{"compound": "Zr4H", "space_group": "P3m1", "method": "DFT (r2SCAN)", "unit cell volume (5 atoms) [Å³]": 97.30}
{"compound": "InAlBP3", "space_group": "Cm", "method": "PET-OMat-S (machine-learned potential)", "unit cell volume (12 atoms) [Å³]": 226.5, "volume per atom [Å³]": 18.88}
{"compound": "CaPtP", "space_group": "Pmc21", "method": "DFT (r2SCAN)", "volume of the unit cell (12 atoms) [Å³]": 236.8}
{"compound": "KHCO3", "space_group": "P21/c", "method": "r2SCAN+rVV10", "unit cell volume [Å³]": 291.4, "number of formula units Z": 4}